rock-salt GaN [Fm-3m, #225]; DFT-LDA; conventional cell volume (8 atoms) 74.28 Å³
Lu2Ru3Zn3 [R-3m]; r²SCAN; conventional cell volume (hexagonal axes, Z = 3) 389.0 Å³
tetragonal CsHgF3 [P4/mmm, #123]; r²SCAN; conventional cell volume (5 atoms) 97.15 Å³
Pb5CdSe3Te3 [P3m1]; GGA-PBEsol; conventional cell volume 353.9 Å³; number of atoms in the cell 12
VZn3 [Pm-3m]; SevenNet-0 (machine-learned potential); conventional cell volume 56.33 Å³; number of formula units Z 1
tetragonal OsHgZn2 [I4/mmm, #139]; GGA-PBEsol; conventional cell volume (8 atoms) 119.4 Å³
tetragonal MnNi3Pt [I4mm, #107]; MACE-MPA-0 (machine-learned potential) (remark: not the ground state); conventional cell volume 124.7 Å³; number of atoms in the cell 10
orthorhombic Rb2NaAgTiSe4 [C222, #21]; DFT-LDA; conventional cell volume (Z = 2) 513.3 Å³
orthorhombic Y3WO7 [Cmcm, #63]; r2SCAN+U; conventional cell volume 574.6 Å³; number of atoms in the cell 44; volume per atom 13.06 Å³
orthorhombic Cd3BeS2Te2 [Pmm2, #25]; GGA-PBEsol; conventional cell volume (8 atoms) 208.8 Å³
monoclinic Ga4N3P [Cm, #8]; HISS; conventional cell volume 209.6 Å³; number of atoms in the cell 16
tetragonal Li3VO4 [I-42m, #121]; r2SCAN+U; conventional cell volume (Z = 2) 167.8 Å³
trigonal Hf2TiTe6 [P-31m, #162]; rev-vdW-DF2; conventional cell volume (Z = 1) 258.7 Å³
orthorhombic GaAl2P3 [Amm2, #38]; r²SCAN; conventional cell volume (24 atoms) 506.4 Å³
GeSSe [Pmn21]; rVV10; conventional cell volume (Z = 4) 264.2 Å³; volume per atom 22.02 Å³
Mg2Hf2Pt4Sb3As [C2]; PET-OMAD-S (machine-learned potential); conventional cell volume 491.6 Å³; number of atoms in the cell 24; volume per atom 20.48 Å³
HfZr2PbO8 [I-42m]; GGA-PBEsol; conventional cell volume 276.8 Å³; number of formula units Z 2; volume per atom 11.53 Å³
orthorhombic TiB3O6 [Pnma, #62]; r²SCAN; conventional cell volume (40 atoms) 470.8 Å³; volume per atom 11.77 Å³
orthorhombic ErBiW2O9 [Pnma, #62]; HSE06+D3; conventional cell volume 689.0 Å³; number of atoms in the cell 52
rhombohedral InGa6N2Sb5 [R3m, #160]; SevenNet-l3i5 (machine-learned potential); conventional cell volume (hexagonal axes, Z = 3) 1034 Å³
monoclinic Pb2Ge3O8 [C2/m, #12]; SevenNet-l3i5 (machine-learned potential); conventional cell volume (Z = 2) 372.2 Å³
KRhSSe [R3m]; r²SCAN; conventional cell volume (hexagonal axes, 12 atoms) 259.6 Å³; volume per atom 21.63 Å³
BaCuNiAs2 [I-4m2]; GGA-PBE; conventional cell volume (10 atoms) 207.8 Å³; volume per atom 20.78 Å³
orthorhombic Cs3VO3(O2) [P212121, #19]; r²SCAN; conventional cell volume (36 atoms) 816.8 Å³
orthorhombic Rh7Ge [Cmmm, #65]; r²SCAN; conventional cell volume (Z = 2) 220.3 Å³
YSeF [P63/mmc]; r²SCAN; conventional cell volume 109.7 Å³; number of atoms in the cell 6; volume per atom 18.29 Å³
monoclinic LaAsP4 [P21/m, #11]; HSE; conventional cell volume (12 atoms) 274.9 Å³; volume per atom 22.91 Å³
hexagonal LiBeBi [P63mc, #186]; GGA-PBEsol; conventional cell volume 108.2 Å³; number of formula units Z 2; volume per atom 18.04 Å³
cubic ScAg2Cd [Fm-3m, #225]; WC; conventional cell volume (16 atoms) 294.2 Å³; volume per atom 18.38 Å³
AuCuSn2 [P-3m1]; GGA-PBEsol; conventional cell volume (4 atoms) 81.14 Å³
monoclinic Nb2WMo2S10 [Cm, #8]; rVV10; conventional cell volume (30 atoms) 569.6 Å³
tetragonal IrB [I41md, #109]; GGA-PBE; conventional cell volume 85.92 Å³; number of atoms in the cell 8